GdPoI (Pmmn) by r²SCAN+rVV10 shifted to the HSE06 gap → calculated absorption edge offset above Eg 0.44 eV, direct absorption edge (α = 10 μm⁻¹) 2.46 eV, direct absorption coefficient at 589 nm 1.3 per μm, ideal solar cell efficiency for a 0.5 μm thick absorber with direct absorption only 16.7 %
Ba2 Cd2 Sb4 Th1 (C2/m, no. 12) by r²SCAN shifted to the HSE06 gap with spin–orbit coupling → calculated absorption edge offset above Eg 0.25 eV, direct absorption edge (α = 10 μm⁻¹) 1.42 eV, direct absorption coefficient at 589 nm 28 per μm, ideal solar cell efficiency for a 0.5 μm thick absorber with direct absorption only 2.2 %
Hf2 K2 Mn1 Se6 (C2/m, no. 12) by r²SCAN+rVV10 shifted to the HSE06 gap → calculated absorption edge offset above Eg 0.20 eV, direct absorption edge (α = 10 μm⁻¹) 2.59 eV, direct absorption coefficient at 589 nm 0.053 per μm, ideal solar cell efficiency for a 0.5 μm thick absorber with direct absorption only 16.5 %
As1 Br1 Cd3 I2 (Pm, no. 6) by r²SCAN+rVV10 shifted to the HSE06 gap → calculated absorption edge offset above Eg 0.11 eV, direct absorption edge (α = 10 μm⁻¹) 2.97 eV, direct absorption coefficient at 589 nm 1.9 per μm, ideal solar cell efficiency for a 0.5 μm thick absorber with direct absorption only 22.1 %
Na1 O6 Pt1 Pu1 (P-31c, no. 163) by r²SCAN shifted to the HSE06 gap → calculated absorption edge offset above Eg 0.09 eV, direct absorption edge (α = 10 μm⁻¹) 2.27 eV, direct absorption coefficient at 589 nm 0.00 per μm, ideal solar cell efficiency for a 0.5 μm thick absorber with direct absorption only 18.4 %
In2 Mg2 S1 Se4 (P-3m1, no. 164) by r²SCAN+rVV10 shifted to the HSE06 gap → calculated absorption edge offset above Eg 0.45 eV, direct absorption edge (α = 10 μm⁻¹) 3.17 eV, direct absorption coefficient at 589 nm 0.94 per μm, ideal solar cell efficiency for a 0.5 μm thick absorber with direct absorption only 20.0 %
Cr1 K2 S4 Sc1 (P2/m, no. 10) by r²SCAN shifted to the HSE06 gap → calculated absorption edge offset above Eg 0.25 eV, direct absorption edge (α = 10 μm⁻¹) 2.93 eV, direct absorption coefficient at 589 nm 0.00 per μm, ideal solar cell efficiency for a 0.5 μm thick absorber with direct absorption only 8.1 %
C16H12Mn3N2O16 (P-1, no. 2) by r²SCAN+rVV10 shifted to the HSE06 gap → calculated absorption edge offset above Eg 0.02 eV, direct absorption edge (α = 10 μm⁻¹) 5.08 eV, direct absorption coefficient at 589 nm 0.00 per μm, ideal solar cell efficiency for a 0.5 μm thick absorber with direct absorption only 8.3 %
arsenopyrite-type OsAsS by r²SCAN shifted to the HSE06 gap → calculated absorption edge offset above Eg 0.25 eV, direct absorption edge (α = 10 μm⁻¹) 2.26 eV, direct absorption coefficient at 589 nm 0.00 per μm, ideal solar cell efficiency for a 0.5 μm thick absorber with direct absorption only 16.7 %
I6 In1 Zr1 (C2, no. 5) by r²SCAN+rVV10 shifted to the HSE06 gap → calculated absorption edge offset above Eg 0.22 eV, direct absorption edge (α = 10 μm⁻¹) 0.63 eV, direct absorption coefficient at 589 nm 6.2 per μm, ideal solar cell efficiency for a 0.5 μm thick absorber with direct absorption only 5.6 %
KMn2Cl6 (C2/m) by r²SCAN+U+rVV10 shifted to the HSE06 gap → calculated absorption edge offset above Eg 0.09 eV, direct absorption edge (α = 10 μm⁻¹) 0.71 eV, direct absorption coefficient at 589 nm 11 per μm, ideal solar cell efficiency for a 0.5 μm thick absorber with direct absorption only 13.8 %
O8 Pa1 Th1 V2 (I-4, no. 82) by r²SCAN+U shifted to the HSE06 gap → calculated absorption edge offset above Eg 0.17 eV, direct absorption edge (α = 10 μm⁻¹) 2.80 eV, direct absorption coefficient at 589 nm 0.00 per μm, ideal solar cell efficiency for a 0.5 μm thick absorber with direct absorption only 14.6 %
Ag2 F8 Pd1 Tl1 (Cmmm, no. 65) by r²SCAN shifted to the HSE06 gap → calculated absorption edge offset above Eg 0.11 eV, direct absorption edge (α = 10 μm⁻¹) 1.84 eV, ideal solar cell efficiency for a 0.5 μm thick absorber with direct absorption only 26.8 %
C13H10ClI2N (C2/c, no. 15) by r²SCAN+rVV10 shifted to the HSE06 gap → calculated absorption edge offset above Eg 0.33 eV, direct absorption edge (α = 10 μm⁻¹) 2.75 eV, direct absorption coefficient at 589 nm 0.00 per μm, ideal solar cell efficiency for a 0.5 μm thick absorber with direct absorption only 10.8 %
Cd2AsBr (I-42d) by r²SCAN+rVV10 shifted to the HSE06 gap → calculated absorption edge offset above Eg 0.12 eV, direct absorption edge (α = 10 μm⁻¹) 2.59 eV, direct absorption coefficient at 589 nm 6.6 per μm, ideal solar cell efficiency for a 0.5 μm thick absorber with direct absorption only 28.8 %
Ba2SrSnS4 (Imma) by r²SCAN+rVV10 shifted to the HSE06 gap → calculated absorption edge offset above Eg 0.44 eV, direct absorption edge (α = 10 μm⁻¹) 3.37 eV, direct absorption coefficient at 589 nm 0.00 per μm, ideal solar cell efficiency for a 0.5 μm thick absorber with direct absorption only 6.4 %